First-principles data

compound	space group	theory	result
Ba3Ni2MoO9	P63/mmc	PBE+U	cell volume 404.1 Å³; number of atoms in the cell 30; volume per atom 13.47 Å³
Ga5Tl3O12	Cm	r2SCAN+rVV10	cell volume 504.4 Å³; number of atoms in the cell 40
K2Nb4WO9	P4mm	DFT-r2SCAN	cell volume 203.4 Å³; number of formula units Z 1
TiHfC2	C2/m	PET-OMAD-S (machine-learned potential)	cell volume 178.1 Å³; number of formula units Z 4